According to SevenNet-l3i5+D3(BJ) (machine-learned potential), Mg2Hg2Se3Te (P3m1) has a volume of the unit cell of 235.0 Å³ and a number of formula units Z of 1.
At the TM level, fluorite CaF2 shows a volume of the unit cell of 161.5 Å³, a number of atoms in the cell of 12 and a volume per atom of 13.46 Å³.
At the SevenNet-l3i5 (machine-learned potential) level, Mo2Cr3C2 (C2/m) shows a volume of the unit cell (Z = 2) of 147.8 Å³ and a volume per atom of 10.56 Å³.
According to SevenNet-0 (machine-learned potential), SnGe2Te3 (P4/mmm) has a volume of the unit cell of 347.5 Å³ and a number of atoms in the cell of 12.
According to PBE+D3, chalcopyrite CuAlS2 has a volume of the unit cell (Z = 4) of 289.6 Å³.
At the HISS+SOC level, ordered Ba0.5Sr0.5TeO4 (R-3) shows a volume of the unit cell (hexagonal axes, 36 atoms) of 613.8 Å³ and a volume per atom of 17.05 Å³.
According to GGA-PBEsol, AgCuTlInSe4 (I-4) has a volume of the unit cell (Z = 2) of 418.5 Å³ and a volume per atom of 26.16 Å³.
At the r²SCAN level, Ca8N4S (F-43m) shows a volume of the unit cell (52 atoms) of 1167 Å³ and a volume per atom of 22.45 Å³.